Computed values

GeS (P21/m, #11), conduction electrons by HSE06 + SOC → Seebeck coefficient at 900 K and a carrier concentration of 1e+18 cm⁻³ -132 μV/K, Seebeck coefficient at 900 K and a carrier concentration of 1e+19 cm⁻³ -268 μV/K, Seebeck coefficient at 900 K and a carrier concentration of 1e+20 cm⁻³ -122 μV/K
La2Dy3Ge4 (P21/c) by DFT-r2SCAN → unscreened plasma frequency ωp from the r²SCAN functional 1.81 eV, r2SCAN square-wire resistivity ρ (w = 8 nm, T = 300 K) 206.6 micro-ohm cm, ρph(77 K) from Ziman's resistivity formula 55.49 micro-ohm cm, Drude relaxation time at 300 K (r2SCAN) 5.7 fs, phonon-limited (1/ρ)(dρ/dT) at T = 300 K from r2SCAN 0.344 % per K, r2SCAN electrical resistivity anisotropy ratio (max/min) 2.83
Rb6OSe2 (P-3m1, #164) by r²SCAN+rVV10 → in-plane (ab) electron effective mass 0.34 m0, electron m* (∥ c) 0.32 m0
BeZnTe2 (Pm, #6), Pm order with 58% unlike pairs by MACE-MPA-0 (machine-learned potential) → G_Hill 26.91 GPa, polycrystalline Young's modulus (Hill) 69.23 GPa, maximum phonon frequency at Γ (simulation cell) 475.9 1/cm, energy difference ΔE with respect to the Pna21 ordered configuration 11.24 meV per atom, Poisson's ratio (Voigt–Reuss–Hill average) 0.286, longitudinal sound velocity vl (polycrystalline) 4.162 km/s
Ba3NF3 (P21/m), holes by r²SCAN + SOC (remark: The undoped crystal's own electrons and holes change the coefficient by 10 μV/K or more up to 10¹⁸ per cm³ at 900 K, and the second set's often at heavier doping and lower temperature too. Those values hang on the gap, and on giving electrons and holes the same relaxation time. r2SCAN usually makes a gap too narrow. HSE06 gives these bands a gap of 2.27 eV) → Seebeck coefficient at 600 K and a carrier concentration of 1e+18 cm⁻³ 782 μV/K, Seebeck coefficient at 600 K and a carrier concentration of 1e+19 cm⁻³ 584 μV/K, Seebeck coefficient at 600 K and a carrier concentration of 1e+20 cm⁻³ 386 μV/K, Seebeck coefficient at 600 K and a carrier concentration of 1e+21 cm⁻³ 187 μV/K
BaVO3 (P21/m, #11) by B1WC → net magnetic moment μ 0.20 μB/atom
Mn5Si (C2/m, #12) by DFT-r2SCAN → avg. Bader charge (Mn) 0.13 e, avg. Bader charge (Si) -0.67 e
Al3AsTe3 (Cm, #8), at 600 K by r²SCAN+rVV10 → median speed of heat-carrying phonons along the highest-κ direction 1.4 km/s, median heat-carrier lifetime in the most thermally conductive direction 10 ps
Y4Sb3S (Cmmm, #65) by r²SCAN+rVV10 → ε2^inter(0.5 eV) 2.3, ε2^inter(0.75 eV) 0.88, ε2^inter(1 eV) 2.0, ε2^inter(1.25 eV) 5.0, ε2^inter(1.5 eV) 6.3, ε2^inter(2 eV) 9.2
ZnCr2O7 (P21, #4) by DFT-r2SCAN → volume 16.0 Å³/atom
Ti4PbSiN2 (P-6m2, #187) by BEEF-vdW → average DOS within approximately ±0.2 eV of the Fermi level 0.718 states/eV per atom
MnCoAlSi (Pmmm) by DFT-r2SCAN → ε2^inter(3 eV) 12, ε2^inter(5 eV) 7.1